DFT results

## C26H22N6 (space group P-1)
r²SCAN+rVV10 results
elastic constant (C45): -1.9 GPa
elastic constant (C46): -1.0 GPa
elastic constant (C56): -0.2 GPa

## Hf2Rh9Sn (space group P4/mmm)
r2SCAN results
elastic constant (C11): 334 GPa
elastic constant (C12): 180 GPa
elastic constant (C13): 186 GPa
elastic constant (C33): 327 GPa
elastic constant (C44): 146 GPa
elastic constant (C66): 143 GPa

## CuGa4 (space group Cmmm)
r2SCAN results
elastic constant (C11): 130 GPa
elastic constant (C12): 57.6 GPa
elastic constant (C13): 57.3 GPa
elastic constant (C22): 120 GPa
elastic constant (C23): 50.4 GPa
elastic constant (C33): 120 GPa

## Ag5BiSe4 (space group C2/m)
r2SCAN results
remark: elastically unstable
elastic constant (C46): 2.7 GPa

## Ba2MnZrSe5 (space group Cmc21)
r²SCAN+rVV10 results
elastic constant (C11): 89.7 GPa
elastic constant (C12): 26.9 GPa
elastic constant (C13): 33.6 GPa
elastic constant (C22): 56.9 GPa
elastic constant (C23): 31.2 GPa
elastic constant (C33): 61.5 GPa

## LaIr2Si2 (space group I4/mmm)
r2SCAN results
elastic constant (C11): 321 GPa
elastic constant (C12): 129 GPa
elastic constant (C13): 90.1 GPa
elastic constant (C33): 196 GPa
elastic constant (C44): 117 GPa
elastic constant (C66): 148 GPa

## RhPd5Zn6 (space group Cmmm)
r2SCAN results
elastic constant (C44): 92.3 GPa
elastic constant (C55): 91.8 GPa
elastic constant (C66): 42.9 GPa

## Pd2CuZn9 (space group P-1)
r2SCAN results
elastic constant (C24): 0.7 GPa
elastic constant (C25): 13.8 GPa
elastic constant (C26): -6.8 GPa
elastic constant (C34): 4.7 GPa
elastic constant (C35): -31.5 GPa
elastic constant (C36): 5.0 GPa

## BaCo3(CO3)4 (space group R3)
r²SCAN+U results
elastic constant (C15): 1.7 GPa

## Ca2Zn2P3 (space group C2/m)
r2SCAN results
elastic constant (C44): 52.4 GPa
elastic constant (C55): 47.2 GPa
elastic constant (C66): 33.3 GPa
elastic constant (C15): -6.1 GPa
elastic constant (C25): 3.0 GPa
elastic constant (C35): -11.1 GPa

## trinickel boride (space group P21/m)
r2SCAN results
elastic constant (C11): 299 GPa
elastic constant (C12): 184 GPa
elastic constant (C13): 191 GPa
elastic constant (C22): 297 GPa
elastic constant (C23): 226 GPa
elastic constant (C33): 293 GPa

## Nb15Rh (space group Pm-3m)
r2SCAN results
elastic constant (C11): 284 GPa
elastic constant (C12): 133 GPa
elastic constant (C44): 34.6 GPa

## Sr5Mg4 (space group C2/m)
r2SCAN results
elastic constant (C44): 13.6 GPa
elastic constant (C55): 6.3 GPa
elastic constant (C66): 13.3 GPa
elastic constant (C15): -1.1 GPa
elastic constant (C25): 0.2 GPa
elastic constant (C35): -2.4 GPa

## Nb6VW2 (space group C2/m)
r2SCAN results
elastic constant (C46): -1.3 GPa

## Mg2AlSbO6 (space group R3)
r2SCAN results
elastic constant (C15): 14.4 GPa

## BaSr2PtO6 (space group P21/c)
r2SCAN results
elastic constant (C44): 32.0 GPa
elastic constant (C55): 36.8 GPa
elastic constant (C66): 33.4 GPa
elastic constant (C15): -0.1 GPa
elastic constant (C25): -13.2 GPa
elastic constant (C35): 8.9 GPa